Simulation summary

r2SCAN+rVV10 gives (C<sub>4</sub>H<sub>3</sub>O<sub>2</sub>N<sub>2</sub>F)(C<sub>2</sub>H<sub>3</sub>OF<sub>3</sub>) (space group P2<sub>1</sub>) a unit cell volume of 402.8 Å³ and a number of atoms in the cell of 42.
hybrid DFT (HSE06) gives Al<sub>2</sub>CuAgS<sub>4</sub> (space group I-42m) a unit cell volume (16 atoms) of 318.1 Å³ and a volume per atom of 19.88 Å³.
HSE03 predicts that In<sub>5</sub>Au<sub>2</sub>Sr (space group C2/m) has a unit cell volume of 400.9 Å³, a number of atoms in the cell of 16 and a volume per atom of 25.05 Å³.
PET-OMat-S (machine-learned potential) predicts that Ga<sub>2</sub>In<sub>3</sub>N<sub>4</sub>As (space group Imm2) has a unit cell volume (20 atoms) of 327.3 Å³ and a volume per atom of 16.36 Å³.
DFT (r2SCAN) gives germanium a unit cell volume of 183.1 Å³ and a number of atoms in the cell of 8.
DFT (r2SCAN) gives AuAgS (space group C2/m) a unit cell volume (48 atoms) of 992.2 Å³ and a volume per atom of 20.67 Å³.
PET-OMATPES (a learned potential that was trained on r2SCAN), at its own relaxed structure and not DFT's gives AuLa (space group Pnma) a unit cell volume (Z = 4) of 220.8 Å³.
SevenNet-0+D3(BJ) (machine-learned potential) predicts that Zn<sub>3</sub>Mg<sub>2</sub>Se<sub>5</sub> (space group Imm2) has a unit cell volume of 479.5 Å³ and a number of formula units Z of 2.